Calculated properties

Al on Si's site in Cu2ZnSiTe2S2 (space group C2) was studied in r2SCAN with HSE06 band edges, where its transition level above valence band (0/-1) equals 0.08 eV and its transition level below conduction band (0/-1) equals 1.70 eV.
rhombohedral La6WO12 (space group No. 148) was studied in DFT-HSE06, where its formation energy equals -3.3 eV per atom. In experiments on La6WO12 (phase not stated), the formation enthalpy is -6412 kJ/mol.
P63/m Nb3Se4(10-10) on Fm-3m Cu(100), fit 4 was studied in r2SCAN+rVV10, where its work of separation equals 1.61 J/m², its shortest distance across equals 2.50 Å and its contact potential equals -1.05 eV.
Within r2SCAN+rVV10, Rb4Tl3AgCl8 (space group R-3m) is found to have a field gradient Vzz (Tl) of 4.12 ×10²¹ V/m², a field gradient's asymmetry (Tl) of 0.78, a field gradient Vzz (Ag) of 0.93 ×10²¹ V/m² and a field gradient's asymmetry (Ag) of 0.38.
Within r2SCAN+rVV10, C3H4N4Na2O7 (space group C2/c) is found to have a formation energy of -0.7 eV per atom.
interstitial sodium at the interface of germanium grown on (110)-oriented silicon (1.59×10¹⁴ cm⁻²) was studied in DFT-HSE06, where its energy relative to the main interface site (as an interstitial, in the interior of Si) equals 0.35 eV, its energy relative to the main interface site (as an interstitial, in the interface) equals 0.00 eV and its energy relative to the main interface site (as an interstitial, in the interior of Ge) equals -0.02 eV.
cubic TiCu2Ga (space group No. 225) was studied in PET-MAD-S 1.6 (machine-learned potential), where its formation energy equals -0.3 eV per atom.
Th4GeTe4 (space group C2/m) was studied in r2SCAN+rVV10, where its colour CIELAB (L*) equals 58, its colour CIELAB (a*) equals -1, its colour CIELAB (b*) equals -7 and its colour CIELAB (C*) equals 7.
Within DFT-r2SCAN, cubic HfNbCr4 (space group No. 216) is found to have a nearest neighbours (Cr–Cr) of 2.46 Å, a nearest neighbours (Hf–Cr) of 2.89 Å and a nearest neighbours (Nb–Cr) of 2.89 Å.
hexagonal CaAuBi (space group No. 186) (at the lattice parameters of CaAuSb) was studied in DFT-r2SCAN (remark: without LO-TO splitting), where its highest zone-center phonon frequency equals 204 cm⁻¹.
Within DFT-r2SCAN, tetragonal Ni6AlAs (space group No. 123) is found to have an elastic constant (C11) of 286 GPa, an elastic constant (C12) of 179 GPa, an elastic constant (C13) of 156 GPa, an elastic constant (C33) of 295 GPa, an elastic constant (C44) of 115 GPa and an elastic constant (C66) of 124 GPa.
monoclinic Na2In2SiS6 (space group No. 9) was studied in DFT-r2SCAN, where its strongest Raman line equals 285 cm-1, its strongest Raman line percent of area equals 6, its strongest Raman line efficiency equals 87 ×10⁻⁹ per cm per sr, its total Raman efficiency equals 1400 ×10⁻⁹ per cm per sr and its mean electronic permittivity equals 4.16.
monoclinic Sr4RhSb (space group No. 15) was studied in DFT-r2SCAN, where its density equals 4.38 g/cm³.
tetragonal Ba2MgPd4Bi3 (space group No. 115) was studied in r2SCAN+rVV10, where its states at the Fermi level equals 0.48 per eV per atom.
tetragonal BaSnAs2 (space group No. 140) was studied in r2SCAN+rVV10, where its nearest neighbours (Sn–As) equals 2.67 Å and its nearest neighbours (Ba–As) equals 3.43 Å.
Within r2SCAN+rVV10, Yb8Ge3Sb5 (space group I4/mmm) is found to have a plasma frequency of 1.01 eV, a rms Fermi velocity of 0.75 ×10⁵ m/s, a resistivity times mean free path of 65.7 ×10⁻¹⁶ Ω m², a lowest plasma frequency of 0.75 eV, a highest plasma frequency of 1.39 eV and a resistivity times mean free path along best axis of 43.2 ×10⁻¹⁶ Ω m².
A chlorine atom occupying an oxygen lattice site in rhombohedral tribasic barium phosphate (space group No. 166) (Wyckoff position 6c at (0, 0, 0.33), growth conditions giving the defect its lowest formation energy) was studied in r2SCAN with HSE06 band edges (remark: further charges may be stable), where its formation energy with Fermi level at valence band top (charge 0) equals 3.65 eV and its formation energy with Fermi level at valence band top (charge -1) equals 8.21 eV.
Within DFT-r2SCAN, YNi6Pt6 (space group Immm) is found to have a plasma frequency of 3.74 eV, a rms Fermi velocity of 3.28 ×10⁵ m/s, a resistivity times mean free path of 14.8 ×10⁻¹⁶ Ω m², a lowest plasma frequency of 3.08 eV, a highest plasma frequency of 4.26 eV and a resistivity times mean free path along best axis of 10.6 ×10⁻¹⁶ Ω m².
Within DFT-r2SCAN, trigonal LaMg2N2 (space group No. 164) is found to have a volume of 14 Å³ per atom.
AlGe3O8 (space group Cmmm) was studied in r2SCAN+rVV10, from the Fermi surface, where its mean plasma frequency equals 1.81 eV.
Ag3SnBr2F6 (space group C2/m) was studied in DFT-r2SCAN, where its mean Bader basin volume (Ag) equals 19.0 Å³, its mean Bader basin volume (Sn) equals 9.4 Å³, its mean Bader basin volume (Br) equals 29.5 Å³ and its mean Bader basin volume (F) equals 14.9 Å³.
Within DFT-r2SCAN, Co in dilute solid solution in Nb2CS MAX phase (remark: it replaces C) is found to have a heat of solution at saturation of 0.56 eV and a change of volume of 6.4 Å³ per solute atom.
Within r2SCAN+rVV10, monoclinic BaAs2P (space group No. 12) (calculated at 300 K) is found to have a cubic forces at classical thermal displacements percent of harmonic of 18, a four phonon percent of heat carrying phonons scattering of 6 and a tunnelling percent of conductivity of 3.
Ge2SeS (space group P21/m) (at 300 K) was studied in r2SCAN+rVV10, where its lattice thermal conductivity equals 4.2 W/(m K), its isotopically pure lattice thermal conductivity equals 4.4 W/(m K), its lattice thermal conductivity in 100 nm grains equals 3.1 W/(m K), its lattice thermal diffusivity equals 2.4 mm²/s, its isochoric heat capacity equals 1.75 MJ/(m³ K) and its heat capacity weighted anharmonic linewidth percent of frequency equals 1.3.